Calculations on BaGe3O4 (space group P-62c) (temperature: 300) with HSE06 yield a c-axis lattice thermal conductivity at room temperature from the Boltzmann transport equation with HSE06 of 12.34 W/mK.

With HSE06, we obtain for BaSc2F8 (space group C2/m) (temperature: 300) a c-axis lattice thermal conductivity at room temperature from the Boltzmann transport equation with HSE06 of 2.76 W/mK.